First-principles data

According to r2SCAN+rVV10, RuIn15As16 [I-43m, #217] has a conventional cell volume (Z = 2) of 1772 Å³. At the GGA-PBEsol level, SrRuO3 [Cmcm, #63] shows a unit cell volume of 236.5 Å³, a number of atoms in the cell of 20 and a volume per atom of 11.83 Å³. According to r2SCAN+SOC, Sn2SiC [R3m, #160] has a cell volume (hexagonal axes, 24 atoms) of 472.7 Å³ and a volume per atom of 19.70 Å³. At the SevenNet-0 (machine-learned potential) level, Hg4SeS3 [Cmmm, #65] shows a unit cell volume of 360.3 Å³ and a number of formula units Z of 2. According to GGA-PBEsol, MnSiO3 [R-3, #148] has a conventional cell volume (hexagonal axes) of 281.6 Å³ and a number of formula units Z of 6. At the r2SCAN+D3(BJ) level, TiSnPtS6 [R3, #146] shows a unit cell volume (hexagonal axes) of 559.4 Å³ and a number of formula units Z of 3. At the r2SCAN+rVV10 level, HfInBiSe [P3m1] shows a volume of the conventional unit cell of 105.3 Å³ and a number of atoms in the cell of 4. According to optPBE-vdW, orthorhombic CsPbBr3 has a conventional cell volume of 780.5 Å³ and a number of atoms in the cell of 20. According to r²SCAN, SrMg2Al9 [R-3m, #166] has a unit-cell volume (hexagonal axes, Z = 3) of 702.0 Å³. At the r2SCAN+D3 level, LuSb3F12 [Cm] shows a unit-cell volume of 464.0 Å³ and a number of formula units Z of 2. At the r²SCAN level, VMo3 [Fm-3m, #225] shows a conventional cell volume (Z = 4) of 240.0 Å³ and a volume per atom of 15.00 Å³. According to GGA-PBEsol, Ga3PAsSb [P3m1] has a cell volume V of 142.1 Å³, a number of atoms in the cell of 6 and a volume per atom of 23.68 Å³. At the DFT-LDA level, α-NaFeO2-type SrHfN2 shows a conventional cell volume (hexagonal axes) of 162.3 Å³ and a number of formula units Z of 3. According to GGA-PBEsol, Heusler MgNi2In [Fm-3m, #225] has a cell volume V of 226.8 Å³ and a number of atoms in the cell of 16. According to PET-OMat-S (machine-learned potential), Ga6P5Sb [P3m1, #156] has a conventional cell volume (12 atoms) of 266.8 Å³. According to HSE, Pd2PtIn3 [P-3m1, #164] has a volume of the conventional unit cell of 105.2 Å³, a number of atoms in the cell of 6 and a volume per atom of 17.53 Å³. According to GGA-PBEsol, Cd2Sn2SeTe3 [R3m, #160] has a conventional cell volume (hexagonal axes) of 664.5 Å³, a number of formula units Z of 3 and a volume per atom of 27.69 Å³. At the r2SCAN+D3(BJ) level, CuGaSeTe [R3m, #160] shows a cell volume (hexagonal axes) of 578.0 Å³ and a number of atoms in the cell of 24. According to r²SCAN, ThP3 [P6_3/mmc, #194] has a volume of the unit cell of 168.6 Å³, a number of formula units Z of 2 and a volume per atom of 21.07 Å³. At the PET-OMat-S (machine-learned potential) level, TaV5Si2 [P-4m2, #115] shows a unit cell volume (8 atoms) of 109.5 Å³. According to HSEsol, cubic CsK2Sb has a cell volume V of 620.2 Å³, a number of atoms in the cell of 16 and a volume per atom of 38.76 Å³. At the GGA-PBE level, B1 LiCl shows a unit cell volume (Z = 4) of 137.4 Å³ and a volume per atom of 17.17 Å³. At the r²SCAN level, NaNb3Se6 [P-62m] shows a cell volume of 246.8 Å³ and a number of atoms in the cell of 10. At the r2SCAN+rVV10 level, AlGeBi [I4_1md, #109] shows a unit cell volume of 347.0 Å³ and a number of formula units Z of 4. According to r2SCAN+rVV10, Sr2ZrTiO6 [P4mm, #99] has a volume of the unit cell (10 atoms) of 130.8 Å³. At the r²SCAN level, Sr3Ir2Sn2 [Pbcm, #57] shows a unit cell volume of 755.2 Å³ and a number of atoms in the cell of 28. According to r2SCAN+rVV10, LiAgB2O4 [P-1, #2] has a cell volume V of 160.6 Å³ and a number of atoms in the cell of 16. At the r2SCAN+D3(BJ) level, AgAsCO [P2_1/m, #11] shows a unit cell volume (Z = 2) of 163.3 Å³ and a volume per atom of 20.41 Å³. At the SevenNet-l3i5 (machine-learned potential) level, Sr5EuMg2Ag4 [I4/mmm, #139] shows a volume of the conventional unit cell of 789.4 Å³ and a number of formula units Z of 2. According to r²SCAN, Nb2CrZnB4 [Pmmm] has a unit cell volume of 83.20 Å³, a number of atoms in the cell of 8 and a volume per atom of 10.40 Å³. At the r²SCAN level, Pd2Pt2Cu [R-3m, #166] shows a unit cell volume (hexagonal axes, 15 atoms) of 219.6 Å³ and a volume per atom of 14.64 Å³. At the HSE level, Ga2AlN2P [Imm2, #44] shows a conventional cell volume of 164.4 Å³ and a number of atoms in the cell of 12.